Simulation summary

Crystal  Symmetry  Theory  C<sub>44</sub> [GPa]  C<sub>55</sub> [GPa]  C<sub>66</sub> [GPa]
ZnInON  Pmc2<sub>1</sub>  DFT (r2SCAN)  37.2  44.5  48.0